Simulation summary

Within linear response in r2SCAN, Tc$_{6}$RuRh (P-6m2, hexagonal) is found to have an electron-phonon coupling λ in r2SCAN of 0.76.

Within linear response in r2SCAN, Na$_{3}$PtH$_{4}$ (Pmmm, orthorhombic) is found to have an electron-phonon coupling λ in r2SCAN of 0.32.

Nb2PtC (P63/mmc) was studied in linear response in r2SCAN, where its electron-phonon coupling λ in r2SCAN equals 1.12.

KOs$_{2}$O$_{6}$ (Fm-3m, cubic) was studied in linear response in r2SCAN, where its electron-phonon coupling λ in r2SCAN equals 0.19.